Computed values

CsTlCO$_{3}$ (C2/m); r²SCAN; m$_{e}$*[010] 0.55 m_0; electron eff. mass (14° off the (100) normal) 1.6 m_0; conduction-band effective mass at 14° from the c axis 6.4 m_0
Ca$_{2}$AgRh$_{3}$O$_{8}$ (R3m); r²SCAN; electron effective mass in the ab plane 9.1 m_0; m$_{e}$*[001] 15 m_0
Cs$_{2}$ThCl$_{6}$ (P$\bar{3}$m1); r2SCAN+rVV10; m$_{e}$*[001] 24 m_0
SnNb$_{2}$O$_{6}$ (R3); r²SCAN; electron effective mass in the ab plane 16 m_0
CsTlF$_{2}$ (C2/m); r²SCAN; m$_{e}$*[010] 0.52 m_0; electron mass parallel to the a-axis 0.65 m_0; effective mass of electrons along the ab-plane normal 1.5 m_0
MnNb2O6 (C2/m); r2SCAN+U; m$_{e}$*[010] 0.85 m_0; electron effective mass perpendicular to the bc plane 4.4 m_0; m$_{e}$*[001] 20 m_0
Rb$_{2}$PbZn$_{2}$S$_{4}$ (C2/m); r2SCAN+rVV10; effective mass m$_{n}$* for electrons 7° away from the a axis 0.22 m_0; m$_{e}$*[010] 1.4 m_0; electron effective mass at 7° from the normal to the ab plane 1.8 m_0
C$_{2}$N$_{3}$S$_{3}$ (P2$_{1}$/c); r2SCAN+rVV10; m$_{e}$*[010] 2.7 m_0; effective mass m$_{n}$* for electrons 8° away from the a axis 6.1 m_0; electron effective mass at 8° from the normal to the ab plane 24 m_0
Be$_{2}$TeSe (P$\bar{4}$m2); r²SCAN; electron effective mass in the ab plane 0.29 m_0; m$_{e}$*[001] 0.63 m_0
C$_{14}$H$_{21}$NO$_{3}$Si (P$\bar{1}$); r2SCAN+rVV10; effective mass m$_{n}$* for electrons 2° away from [110] 4.2 m_0; effective mass m$_{n}$* for electrons 10° away from [1$\bar{1}$0] 34 m_0
(NH4)2OsBr6 (I4/mmm); r2SCAN+rVV10; electron effective mass in the ab plane 6.3 m_0; m$_{e}$*[001] 3.2 m_0
HfTiF6 (R-3m); r2SCAN+U; electron effective mass in the ab plane 2.2 m_0; m$_{e}$*[001] 2.4 m_0
Ba$_{3}$SrMg$_{2}$Si$_{4}$O$_{14}$ (Cm); r²SCAN; m$_{e}$*[010] 0.46 m_0; electron mass parallel to the a-axis 0.46 m_0; m$_{e}$*[001] 0.53 m_0
Li$_{2}$FeTiO$_{4}$ (Cc); r2SCAN+U; electron mass parallel to the a-axis 1.1 m_0; m$_{e}$*[010] 1.3 m_0
C$_{5}$H$_{7}$N$_{11}$O$_{6}$ (P$\bar{1}$); r2SCAN+rVV10; m$_{e}$*[010] 2.4 m_0; electron mass parallel to the a-axis 7.3 m_0
K$_{2}$MgSnTe$_{4}$ (I$\bar{4}$2m); r2SCAN+rVV10; electron effective mass in the ab plane 0.39 m_0; m$_{e}$*[001] 0.44 m_0
CaS$_{2}$O$_{6}$ (R3); r2SCAN+rVV10; electron effective mass in the ab plane 0.70 m_0; m$_{e}$*[001] 5.2 m_0
Li2CoSn3O8 (R-3m); r2SCAN+U; electron effective mass in the ab plane 0.36 m_0; m$_{e}$*[001] 0.45 m_0
K$_{3}$LiNp$_{2}$S$_{6}$ (C2/m); r2SCAN+rVV10; m$_{e}$*[010] 4.9 m_0; electron mass parallel to the a-axis 14 m_0
Tl$_{2}$AgCo$_{3}$F$_{12}$ (R$\bar{3}$m); r2SCAN+U; electron effective mass in the ab plane 11 m_0; m$_{e}$*[001] 12 m_0
Ba$_{2}$GeS$_{4}$ (Ama2); r2SCAN+rVV10; m$_{e}$*[001] 0.50 m_0; electron mass parallel to the a-axis 0.68 m_0; m$_{e}$*[010] 0.90 m_0
α-Sr$_{2}$P$_{2}$O$_{7}$; r²SCAN; electron mass parallel to the a-axis 0.52 m_0; m$_{e}$*[001] 0.53 m_0; m$_{e}$*[010] 0.53 m_0
KNaIn2Br4 (P2/m); r2SCAN+rVV10; effective mass m$_{n}$* for electrons 5° away from [101] 0.46 m_0; m$_{e}$*[010] 0.72 m_0; effective mass m$_{n}$* for electrons 2° away from [10$\bar{1}$] 1.0 m_0
Pm$_{2}$MnCl$_{8}$ (C2/m); r2SCAN+U+rVV10; m$_{e}$*[010] 0.92 m_0; effective mass of electrons along the ab-plane normal 2.2 m_0; electron mass parallel to the a-axis 13 m_0
RbPuO$_{4}$ (P2$_{1}$/c); r²SCAN; m$_{e}$*[001] 2.5 m_0; m$_{e}$*[010] 2.7 m_0
C$_{10}$H$_{14}$N$_{4}$O$_{4}$S (Fdd2); r2SCAN+rVV10; electron mass parallel to the a-axis 5.3 m_0; m$_{e}$*[001] 6.8 m_0; m$_{e}$*[010] 35 m_0
Sr$_{9}$H$_{14}$O$_{2}$ (P$\bar{3}$); r²SCAN; electron effective mass in the ab plane 1.3 m_0; m$_{e}$*[001] 0.94 m_0
CrPaSiO$_{6}$ (P$\bar{3}$1c); r2SCAN+U; electron effective mass in the ab plane 4.5 m_0; m$_{e}$*[001] 4.5 m_0
LiBaIrF6 (P312); r²SCAN; electron effective mass in the ab plane 12 m_0; m$_{e}$*[001] 6.7 m_0
VO(SO$_{4}$)·5H$_{2}$O (Pmn2$_{1}$); r2SCAN+U+rVV10; m$_{e}$*[001] 34 m_0; electron mass parallel to the a-axis 36 m_0
RbNa$_{5}$Be$_{8}$O$_{11}$ (P$\bar{1}$); r²SCAN; electron effective mass at 15° from the normal to the ab plane 0.46 m_0; m$_{e}$*[010] 0.64 m_0; electron eff. mass (24° off the (100) normal) 0.68 m_0
SrAuScS$_{3}$ (Pnma); r²SCAN; m$_{e}$*[010] 0.35 m_0; electron mass parallel to the a-axis 0.70 m_0; m$_{e}$*[001] 2.0 m_0